Calculated properties

Crystal & Space group & Method & Remark & Result \\
\hline
K2MgSiO4 & Pca2_1, #29 & r²SCAN & - & unit-cell volume (Z = 8) 930.6 Å³ \\
chalcopyrite ZnGeP2 & I-42d & GGA-PBE & - & unit-cell volume (Z = 4) 328.9 Å³; volume per atom 20.55 Å³ \\
IrCo4Ni2 & R3m, #160 & r²SCAN & - & unit-cell volume (hexagonal axes) 240.7 Å³; number of formula units Z 3 \\
C6H10S & C2/c, #15 & r2SCAN+D4 & - & unit-cell volume 656.2 Å³; number of atoms in the cell 68 \\
MgZnO2 & Pmn21 & PET-OMat-S (machine-learned potential) & - & unit-cell volume (8 atoms) 98.50 Å³ \\
IrSn3Pb & Aem2 & r²SCAN & - & unit-cell volume (20 atoms) 484.2 Å³ \\
CuPt7 & Fm-3m, #225 & PET-OMAD-S (machine-learned potential) & - & unit-cell volume 466.9 Å³; number of formula units Z 4 \\
BeAg2SiTe4 & I-42m, #121 & r²SCAN & - & unit-cell volume (16 atoms) 451.6 Å³ \\
In5N2P2As & Imm2 & MACE-MPA-0 (machine-learned potential) & - & unit-cell volume 447.6 Å³; number of formula units Z 2; volume per atom 22.38 Å³ \\
TiCl3 & Pm-3m, #221 & rev-vdW-DF2 & - & unit-cell volume 109.6 Å³; number of atoms in the cell 4; volume per atom 27.40 Å³ \\
MgSc2PbO6 & Imm2, #44 & r²SCAN & - & unit-cell volume 245.0 Å³; number of atoms in the cell 20 \\
Th4Ge3N2 & C2/m, #12 & r²SCAN & - & unit-cell volume (18 atoms) 433.8 Å³ \\
LiSc3O4 & I4/mmm, #139 & r²SCAN & - & unit-cell volume 165.6 Å³; number of atoms in the cell 16; volume per atom 10.35 Å³ \\
Ti2Ir2Rh3Pt & Fmmm, #69 & GGA-PBEsol & - & unit-cell volume 447.3 Å³; number of atoms in the cell 32; volume per atom 13.98 Å³ \\
Ca3GeO5 & P-43m, #215 & HSE06 & - & unit-cell volume (Z = 1) 130.0 Å³; volume per atom 14.44 Å³ \\
Li2CdSiS4 & I-4, #82 & GGA-PBE & - & unit-cell volume (Z = 2) 340.1 Å³ \\
WPt2 & Cmcm, #63 & r²SCAN & - & unit-cell volume 364.8 Å³; number of atoms in the cell 24 \\
FrBO2 & Pnma, #62 & r2SCAN+rVV10 & - & unit-cell volume 301.4 Å³; number of formula units Z 4; volume per atom 18.84 Å³ \\
Ti4GaB2S & P-6m2, #187 & GGA-PBEsol & - & unit-cell volume 109.1 Å³; number of atoms in the cell 8; volume per atom 13.63 Å³ \\
GaAl5N6 & P31m, #157 & LDA & - & unit-cell volume (Z = 1) 124.7 Å³ \\
TiMo & Cmmm & EAM (force field) & doubtful: it relaxed to a cell whose proportions differ from the given one's by over 8% & unit-cell volume (4 atoms) 66.07 Å³ \\
Ga2PSb & I-42d, #122 & PET-OMat-S (machine-learned potential) & - & unit-cell volume 399.7 Å³; number of formula units Z 4 \\
Ni2Te3Se & P6_3mc, #186 & r2SCAN+rVV10 & - & unit-cell volume 519.6 Å³; number of formula units Z 4 \\
Y2NCl3 & C2/m & GGA-PBE & - & unit-cell volume 603.4 Å³; number of atoms in the cell 24 \\
SrBiAsO6 & P312, #149 & SevenNet-0+D3(BJ) (machine-learned potential) & - & unit-cell volume 129.8 Å³; number of formula units Z 1 \\
SrSeO3 & P21/c & GGA-PBE & - & unit-cell volume (Z = 4) 343.8 Å³ \\
Ba2YCu4O8 & Cmmm & r2SCAN+rVV10 & - & unit-cell volume (Z = 2) 397.5 Å³ \\
Co3Al2Si4 & P-3m1, #164 & r²SCAN & - & unit-cell volume (9 atoms) 118.7 Å³ \\
CaPd4Ga6 & P-6m2, #187 & PET-OMat-S (machine-learned potential) & - & unit-cell volume (11 atoms) 193.8 Å³ \\
LaSbO4 & P2_1/c, #14 & r2SCAN+rVV10 & - & unit-cell volume 348.7 Å³; number of atoms in the cell 24 \\
Li2RbPSe4 & I-42m & r2SCAN+D4 & - & unit-cell volume (16 atoms) 409.8 Å³; volume per atom 25.61 Å³ \\
TiCo2As2 & P-3m1 & GGA-PBEsol & - & unit-cell volume 71.30 Å³; number of formula units Z 1; volume per atom 14.26 Å³ \\